Simulation summary

CuGaSTe in P-3m1
functional: LDA
conventional cell volume: 172.4 Å³
number of atoms in the cell: 8
volume per atom: 21.55 Å³